amorphous AlHfO (atomic ratio Al:Hf:O = 25:12.5:62.5), As-on-Al substitution, mean over sites by DFT-HSE06 (remark: this method missed its lab check; a learned potential made the glass) => vertical transition level (+2 → +1) relative to the valence band maximum 5.18 eV, energy separation from the vertical +2 → +1 level up to the conduction band edge 0.55 eV, vertical transition level (+1 → +2) relative to the valence band maximum 0.18 eV, energy separation from the vertical +1 → +2 level up to the conduction band edge 5.55 eV, vertical transition level (+1 → 0) relative to the valence band maximum 3.45 eV, energy separation from the vertical +1 → 0 level up to the conduction band edge 2.28 eV
amorphous SrTiO (atomic ratio Sr:Ti:O = 20:20:60), native O interstitial, mean over sites by DFT-HSE06 (remark: this method missed its lab check; a learned potential made the glass) => vertical transition level (+1 → 0) relative to the valence band maximum 3.20 eV, energy separation from the vertical +1 → 0 level up to the conduction band edge 1.61 eV, vertical transition level (-1 → -2) relative to the valence band maximum 3.66 eV, energy separation from the vertical -1 → -2 level up to the conduction band edge 1.15 eV, vertical transition level (-2 → -1) relative to the valence band maximum 0.25 eV, energy separation from the vertical -2 → -1 level up to the conduction band edge 4.56 eV
amorphous LaSiO (atomic ratio La:Si:O = 18.2:18.2:63.6), N at an interstitial site, mean over sites by DFT-HSE06 (remark: this method missed its lab check; a learned potential made the glass) => vertical transition level (-1 → 0) relative to the valence band maximum 1.35 eV, energy separation from the vertical -1 → 0 level up to the conduction band edge 4.48 eV, vertical transition level (-2 → -1) relative to the valence band maximum 1.04 eV, energy separation from the vertical -2 → -1 level up to the conduction band edge 4.86 eV, vertical transition level (-2 → -3) relative to the valence band maximum 4.45 eV, energy separation from the vertical -2 → -3 level up to the conduction band edge 1.38 eV
amorphous SiO (atomic ratio Si:O = 33.3:66.7), Re-on-Si substitution, mean over sites by DFT-HSE06 (remark: this method missed its lab check; a learned potential made the glass; HSE06 spreads holes too much in silica; often inside a band) => vertical transition level (+1 → +2) relative to the valence band maximum -0.09 eV, energy separation from the vertical +1 → +2 level up to the conduction band edge 7.58 eV
amorphous La2O3, Be on La's site, mean over sites by DFT-HSE06 (remark: this method missed its lab check; a learned potential made the glass) => vertical transition level (0 → -1) relative to the valence band maximum 2.69 eV, energy separation from the vertical 0 → -1 level up to the conduction band edge 2.08 eV
amorphous Si4O5N2, H on O's site, mean over sites by DFT-HSE06 (remark: this method missed its lab check in oxides; a learned potential made the glass; HSE06 spreads holes too much in silica; only 2 of 6 sites gave a value) => vertical transition level (-1 → 0) relative to the valence band maximum 1.22 eV, energy separation from the vertical -1 → 0 level up to the conduction band edge 3.98 eV